crystal & space group & system & theory & result \\
\hline
ordered W0.5Mo0.5Te2 & Pmmn, #59 & - & the single-layer tool (HSE06, on r²SCAN+rVV10's structure) & band gap of a free layer in HSE06 1.48 eV \\
Eu4OI6 & P63mc & - & r²SCAN+rVV10 & bulk over shear modulus 2.20; longitudinal sound speed 2.81 km/s; transverse sound speed 1.49 km/s; mean sound speed 1.67 km/s; Debye temperature 154 K; minimum lattice thermal conductivity 0.31 W/(m K) \\
Cs2LiAuF6 & I4/mmm, #139 & shear strain of +6.75% between the [110] and [001] directions & DD-r²SCANH & calculated smallest direct gap 6.336 eV \\
HfPtCu2 & P4/mmm, #123 & - & HSE12s & density of states within about 0.2 eV of the Fermi level 0.756 states/eV per atom; mean Fermi velocity 3.881 10⁵ m/s \\